formula & space group & theory & result \\
\hline
Sr2Pt4SnAs3 & P-4m2 & DFT (r2SCAN) & energy above the convex hull 127 meV per atom; E_coh 4.62 eV per atom; total density of states (TDOS) at E_F 0.60 per eV per atom; bare Sommerfeld coefficient 14.0 mJ/(mol K²); theoretical density 10.39 g cm⁻³; heat of formation with spin-orbit effects included -0.779 eV per atom \\
Nb2TaB6 & P6/mmm & DFT (r2SCAN) & energy above the convex hull 24 meV per atom; E_coh 7.17 eV per atom; total density of states (TDOS) at E_F 0.32 per eV per atom; bare Sommerfeld coefficient 6.75 mJ/(mol K²); theoretical density 8.66 g cm⁻³; heat of formation with spin-orbit effects included -0.729 eV per atom \\
Cu5Ge & Cmmm & DFT (r2SCAN) & energy above the convex hull 18 meV per atom; E_coh 3.87 eV per atom; total density of states (TDOS) at E_F 0.29 per eV per atom; bare Sommerfeld coefficient 4.08 mJ/(mol K²); theoretical density 8.98 g cm⁻³ \\
Lu2Pd2PBiO2 & P4mm & PBEsol+DMFT & linear specific heat coefficient γ 13.048 mJ/(mol K²) \\
Ag2BaO2 & I41/amd & DFT (r2SCAN) & vibrational contribution to the entropy at 50 K 33.5 J/(mol K); vibrational contribution to the entropy at 100 K 79.0 J/(mol K); vibrational contribution to the entropy at 200 K 141.5 J/(mol K); vibrational contribution to the entropy at 298 K 184.0 J/(mol K); vibrational contribution to the entropy at 600 K 266.0 J/(mol K); vibrational contribution to the entropy at 1000 K 328.5 J/(mol K) \\
Nb3HfC4 & R-3m & r2SCAN, harmonic & ω_upper/ω_lower of the lowest phonon gap (r2SCAN, 1 if none) 2.05; zero-point energy (r2SCAN) 69.6 meV per atom; harmonic vibrational entropy at 298 K from r2SCAN 148.0 J/(mol K); volumetric heat capacity at 298 K in the harmonic approximation (r2SCAN) 2.672 MJ/(m³·K) \\
GaZnLa2 & P4/mmm & DFT (r2SCAN) & energy above the convex hull 37 meV per atom; E_coh 3.52 eV per atom; total density of states (TDOS) at E_F 1.15 per eV per atom; bare Sommerfeld coefficient 10.88 mJ/(mol K²); theoretical density 6.42 g cm⁻³ \\
PrB2O4Cl & P-1 & DFT (r2SCAN) & vibrational contribution to the entropy at 50 K 11.2 J/(mol K); vibrational contribution to the entropy at 100 K 40.8 J/(mol K); vibrational contribution to the entropy at 200 K 98.4 J/(mol K); vibrational contribution to the entropy at 298 K 144.0 J/(mol K); vibrational contribution to the entropy at 600 K 248.0 J/(mol K); vibrational contribution to the entropy at 1000 K 338.4 J/(mol K) \\
In2PdSr2 & C2/m & DFT (r2SCAN) & energy above the convex hull 31 meV per atom; E_coh 3.12 eV per atom; total density of states (TDOS) at E_F 0.53 per eV per atom; bare Sommerfeld coefficient 6.20 mJ/(mol K²); theoretical density 5.70 g cm⁻³ \\
TbB3O6 & Pbcn & r2SCAN, quasi-harmonic to first order, at constant pressure, with the electrons' part, if any & heat capacity at constant pressure at 300 K (r2SCAN) 141 J/(mol K) \\
Au3Nb & P4/mmm & PBEsol+DMFT & linear specific heat coefficient γ 6.148 mJ/(mol K²) \\
Cu4MgY & F-43m & DFT (r2SCAN) & C_V at 50 K 41.4 J/(mol K); C_V at 100 K 97.8 J/(mol K); C_V at 200 K 133.2 J/(mol K); C_V at 298 K 141.6 J/(mol K); C_V at 600 K 147.6 J/(mol K); C_V at 1000 K 148.8 J/(mol K) \\
Ni3CoGe2 & P-1 & DFT (r2SCAN) & energy above the convex hull 81 meV per atom; E_coh 4.55 eV per atom; total density of states (TDOS) at E_F 0.37 per eV per atom; bare Sommerfeld coefficient 5.28 mJ/(mol K²); theoretical density 8.79 g cm⁻³ \\
Ni2CoY3 & Pnma & DFT (r2SCAN) & energy above the convex hull 65 meV per atom; E_coh 4.62 eV per atom; total density of states (TDOS) at E_F 0.60 per eV per atom; bare Sommerfeld coefficient 8.46 mJ/(mol K²); theoretical density 5.94 g cm⁻³ \\
Zn4Ag3Rh & P4/mmm & PBEsol+DMFT & linear specific heat coefficient γ 5.360 mJ/(mol K²) \\
Rh2W & Immm & PBEsol+DMFT & linear specific heat coefficient γ 7.161 mJ/(mol K²) \\